Calculated properties

Q: What does DFT (r2SCAN) give for orthorhombic Sr₃Ag₄Si₄ (space group Immm)?
A: The ħω_p is 4.05 eV, the square root of the mean-square Fermi velocity is 5.91 ×10⁵ m/s, the bulk resistivity × electron mean free path is 18.5 ×10⁻¹⁶ Ω m², the lowest plasma frequency ω_p is 3.80 eV, the ω_p,max is 4.36 eV and the best-axis ρλ is 16.5 ×10⁻¹⁶ Ω m².

Q: What does DFT (r2SCAN) give for orthorhombic Ti₂TaPt₅ (space group Ibam)?
A: The ħω_p is 2.40 eV, the square root of the mean-square Fermi velocity is 2.96 ×10⁵ m/s, the bulk resistivity × electron mean free path is 27.7 ×10⁻¹⁶ Ω m², the lowest plasma frequency ω_p is 2.05 eV, the ω_p,max is 2.74 eV and the best-axis ρλ is 21.0 ×10⁻¹⁶ Ω m².

Q: What does DFT (r2SCAN) give for tetragonal Nb₆NiCu (space group I4/mmm)?
A: The ħω_p is 4.35 eV, the square root of the mean-square Fermi velocity is 3.45 ×10⁵ m/s, the bulk resistivity × electron mean free path is 10.3 ×10⁻¹⁶ Ω m², the lowest plasma frequency ω_p is 3.56 eV, the ω_p,max is 4.69 eV and the best-axis ρλ is 8.88 ×10⁻¹⁶ Ω m².

Q: What does r2SCAN+U give for tetragonal BiU₃O₄ (space group P4/mmm)?
A: The ħω_p is 2.25 eV, the square root of the mean-square Fermi velocity is 3.14 ×10⁵ m/s, the bulk resistivity × electron mean free path is 39.9 ×10⁻¹⁶ Ω m², the lowest plasma frequency ω_p is 0.74 eV, the ω_p,max is 2.71 eV and the best-axis ρλ is 29.2 ×10⁻¹⁶ Ω m².